Simulation summary

Sc5HfCu4 (P4/mmm) by r2SCAN meta-GGA → unit cell volume 182.0 Å³, number of atoms in the cell 10
Be5Ga4B6S20 (I-4) by HSEsol → unit cell volume 1114 Å³, number of formula units Z 2
Ba4PbTi3O12 (Pm) by GGA-PBEsol → unit cell volume 268.8 Å³, number of atoms in the cell 20
MnFe3Ir12 (P4/mmm) by r2SCAN meta-GGA → unit cell volume (16 atoms) 221.1 Å³
Ba2HfS4 (I4/mmm) by r²SCAN+rVV10 → unit cell volume 381.5 Å³, number of formula units Z 2, volume per atom 27.25 Å³
Ni6CuIn2Au3 (Pmm2) by PET-OMat-S (machine-learned potential) → unit cell volume 193.6 Å³, number of formula units Z 1
Ba2Pt6GeAs (R-3m) by r2SCAN meta-GGA → unit cell volume (hexagonal axes, 30 atoms) 652.1 Å³, volume per atom 21.74 Å³
Zr3Ti3Ir2 (R32) by r2SCAN meta-GGA → unit cell volume (hexagonal axes) 426.4 Å³, number of formula units Z 3
YPd2Al (R-3m) by PET-MAD-S 1.6 (machine-learned potential) → unit cell volume (hexagonal axes, 12 atoms) 225.3 Å³
ThMn2SiAs4 (I-42m) by r2SCAN meta-GGA → unit cell volume (16 atoms) 350.4 Å³
Al2HfO5 (Cmcm) by GGA-PBEsol → unit cell volume (32 atoms) 352.1 Å³, volume per atom 11.00 Å³
RuCo2NiSi8 (P2/m) by GGA-PBE → unit cell volume (Z = 1) 162.1 Å³
Al6AsP5 (Cm) by GFN1-xTB (tight binding) → unit cell volume 514.3 Å³, number of formula units Z 2
Mg2AgAu (P4/mmm) by r2SCAN meta-GGA → unit cell volume (Z = 1) 70.44 Å³
Sr6Pt2Au (P-31m) by r2SCAN meta-GGA → unit cell volume (9 atoms) 349.9 Å³
Sr6Ag3Al2Sn (C2) by MACE-MPA-0 (machine-learned potential) → unit cell volume (24 atoms) 804.5 Å³
SnS2 (tin(IV) sulfide) (P21) by r2SCAN meta-GGA → unit cell volume (Z = 4) 359.5 Å³
V5O6 (P-1) by r²SCAN+U → unit cell volume 113.3 Å³, number of formula units Z 1
Ti2Se (P-3m1) by GFN1-xTB (tight binding) (remark: doubtful: it relaxed to a cell whose proportions differ from the given one's by over 8%) → unit cell volume (Z = 1) 59.13 Å³, volume per atom 19.71 Å³
CaHF (calcium hydride fluoride) (P4/nmm) by SevenNet-l3i5 (machine-learned potential) → unit cell volume (6 atoms) 82.35 Å³
Ti2VRuN4 (P-6m2) by r2SCAN meta-GGA → unit cell volume 75.72 Å³, number of atoms in the cell 8
Fe5Pt4Mn (P4/mmm) by HSE06 hybrid DFT → unit cell volume (Z = 1) 142.6 Å³
ScHfTi4 (P-6) by HSE06 hybrid DFT → unit cell volume (6 atoms) 115.2 Å³, volume per atom 19.19 Å³
Mg2PtGa (F-43m) by r2SCAN meta-GGA → unit cell volume 255.9 Å³, number of formula units Z 4